DFT results

We ran WC on In4I2BrCl (space group Cm) and found that its conventional cell volume is 600.9 Å³ and its number of formula units Z is 2.
We ran r2SCAN+rVV10 on Ag2CuTe2Tl (space group C2/m) and found that its cell volume is 598.8 Å³ and its number of formula units Z is 4.
When ZrNb3Pd4Ga4 (space group Cm) is calculated with PET-OMat-S (machine-learned potential), the unit-cell volume is 390.1 Å³ and the number of atoms in the cell is 24.
When NaPb3 (space group Pm-3m) is calculated with DFT-LDA, the cell volume V (4 atoms) is 107.3 Å³ and the volume per atom is 26.82 Å³.
We ran r2SCAN meta-GGA on CGe5Sn2 (space group Cmm2) and found that its unit cell volume (16 atoms) is 358.3 Å³.
We ran r2SCAN meta-GGA on HfNb2N (space group P4/nmm) and found that its volume of the conventional unit cell is 120.7 Å³ and its number of atoms in the cell is 8.
When AgB2H8K (space group P3m1) is calculated with GGA-PBEsol, the unit cell volume is 153.7 Å³, the number of formula units Z is 1 and the volume per atom is 12.81 Å³.
We ran HISS on Nb2PdTe4 (space group C2/m) and found that its unit cell volume (14 atoms) is 329.9 Å³ and its volume per atom is 23.57 Å³.
When NaRhSe2 (space group R-3m) is calculated with HSE06 hybrid DFT, the unit cell volume (hexagonal axes) is 243.2 Å³, the number of formula units Z is 3 and the volume per atom is 20.27 Å³.
We ran HSE06 hybrid DFT on Ge4SSe4Sr (space group Immm) and found that its cell volume is 470.1 Å³ and its number of atoms in the cell is 20.
When ordered BaZr0.5Ti0.5Se3 (space group Fm-3m) is calculated with MACE-MPA-0 (machine-learned potential), the unit cell volume (40 atoms) is 1105 Å³.
We ran r2SCAN meta-GGA on AuBa2Ca (space group P4/mmm) and found that its conventional cell volume is 170.7 Å³ and its number of atoms in the cell is 4.